DFT results

Within r²SCAN+rVV10, Im-3m Li(110) on P-1 Mg2V2O7(001) is found to have a minimum distance across the interface d_min of 1.80 Å and an interfacial dipole energy of -1.08 eV. the junction between β-(AlxGa1−x)2O3 (x = 0.125) and β-Ga2O3 on a (010) β-Al0.5Ga1.5O3 substrate was studied in a dielectric-dependent hybrid+SOC (remark: this method failed a lab check: barrier for holes), where its band offset VBM(β-Al0.25Ga1.75O3) − VBM(β-Ga2O3) equals 0.023 eV. Within EAM (force field), TaMoNiAl (space group F-43m) is found to have a lowest q = 0 optical phonon frequency ν_opt (minus sign if imaginary) of 154.4 1/cm. Within r²SCAN, RaZnAm2S5 (space group I4/mcm) is found to have a Ra 6d projected DOS at the Fermi level (states/eV per Ra atom) of 0.039, a Zn 3d projected DOS at the Fermi level (states/eV per Zn atom) of 0.013, an Am 6d projected DOS at the Fermi level (states/eV per Am atom) of 0.057, an Am 5f projected DOS at the Fermi level (states/eV per Am atom) of 1.86 and a S 3p projected DOS at the Fermi level (states/eV per S atom) of 0.31. tetragonal Gd2BiO2(103) on cubic CoSi2(110) was studied in r²SCAN+rVV10, where its work of separation W_sep equals 1.67 J/m², its minimum distance across the interface d_min equals 1.72 Å and its work function of Gd2BiO2 minus that of CoSi2 equals -1.33 eV. Ca3Mg2Ag (space group Cmmm) was studied in r²SCAN, where its formation energy equals -0.13 eV atom⁻¹. Within r²SCAN, (ZnO)0.756(MgO)0.207(In2O3)0.036 glass (remark: a learned potential made the glass) is found to have a low-frequency dielectric constant of 11.803. Within vdW-DF2, NbF4 (space group I4/mmm) (+2% uniaxial strain along [100], other dimensions held) is found to have a density of states within about 0.2 eV of the Fermi energy of 0.502 states/eV per atom, an E(ε) − E(0) of 3.362 meV per atom and a σ (uniaxial, tension positive) of 4.602 GPa. BiNbO4 (space group Pnna) was studied in r²SCAN+rVV10, where its bulk modulus B_0 equals 95 GPa. The (001) surface plane of V3Re4Al (space group I4/mmm) was studied in r²SCAN, where its E_surf equals 3.23 J/m². NbCrGaC (space group P63mc) was studied in SevenNet-l3i5 (machine-learned potential), where its formation energy equals -0.30 eV atom⁻¹. Ba2CuO3 (space group P42/mmc) was studied in r²SCAN+U with independent particles and r²SCAN+U's gap, where absorption reaches 1 per μm (remark: by direct transitions alone, 0.64 eV above the indirect gap), where its photon energy at which the absorption coefficient reaches 1 μm⁻¹ equals 1.61 eV. SrRuGa (space group P4/nmm) was studied in r²SCAN, where its ω_p equals 3.18 eV, its √⟨v_F²⟩ equals 4.18 ×10⁵ m/s, its electrical resistivity times electron MFP equals 20.7 ×10⁻¹⁶ Ω m², its minimum plasma energy ħω_p equals 2.40 eV, its highest plasma frequency ω_p in any direction equals 3.50 eV and its ρλ product along the best axis equals 17.1 ×10⁻¹⁶ Ω m². Within r²SCAN+U, Pr3MoO7 (space group P212121) is found to have a m_e* of 7.20 m_0. Within HSE06, Y2CuO2 (space group I4/mmm) is found to have a bulk modulus B_0 of 78 GPa. Within HSE06, rock-salt hafnium nitride (ε_[111] = +1.6%, uniaxial) is found to have a density of states within about 0.2 eV of the Fermi energy of 0.261 states/eV per atom, a Fermi velocity averaged over the Fermi surface of 12.28 10⁵ m/s, an E(ε) − E(0) of 2.415 meV per atom and a σ (uniaxial, tension positive) of 4.628 GPa. Sr2Ru2GeN (space group Immm) was studied in r²SCAN, where its calculated E_g equals 0.00 eV. Within r²SCAN, Ti6MoRh5 (space group Cmmm) is found to have an ω_p of 4.04 eV, a √⟨v_F²⟩ of 3.17 ×10⁵ m/s, an electrical resistivity times electron MFP of 10.3 ×10⁻¹⁶ Ω m², a minimum plasma energy ħω_p of 3.70 eV, a highest plasma frequency ω_p in any direction of 4.64 eV and a ρλ product along the best axis of 8.09 ×10⁻¹⁶ Ω m². Within r²SCAN shifted to the HSE06 gap, Li6NBr2Cl (space group I4/m) is found to have an E_onset (direct absorption, α = 1/μm) of 3.70 eV, a calculated energy difference ΔE (absorption onset minus band gap) of 0.21 eV, an E_onset (direct absorption, α = 10/μm) of 4.30 eV, a direct optical absorption coefficient α at λ = 589 nm of 0.00 per μm and a theoretical maximum power conversion efficiency of a 0.5 μm thick solar cell from direct absorption of 0.5 %. Within r²SCAN+rVV10, amorphous Ge34Sb34Se32 (remark: a learned potential made the glass; this method failed its lab check; its conductivities tend to be low) is found to have an Allen–Feldman thermal conductivity κ_AF at room temperature of 0.179 W m-1 K-1 and a 300 K thermal diffusivity of 0.127 mm²/s. ordered SrTe0.5S0.5 (space group R-3m) was studied in r²SCAN+rVV10, where its electron DOS effective mass equals 0.98 m_0, its CB effective density of states at room temperature equals 2.4e+19 cm^-3, its energy difference between the first and second conduction bands equals 2.30 eV, its hole effective mass m_p* equals 0.74 m_0, its m_h* (DOS) equals 1.2 m_0 and its effective density of states for holes at room temperature equals 3.4e+19 cm^-3. Within r²SCAN, the (010) surface plane of ordered Cd0.75Zn0.25O (space group Pmn21) (O-terminated, with CdZnO beneath) is found to have an E_surf of 0.95 J/m². Within r²SCAN, LaHg2 (space group P6/mmm) is found to have an average partial charge on lanthanum by Bader partitioning of 1.46 e and an average partial charge on mercury by Bader partitioning of -0.73 e. FrLiZnPo2 (space group I-4m2) was studied in HSE06, where its calculated E_g equals 1.26 eV.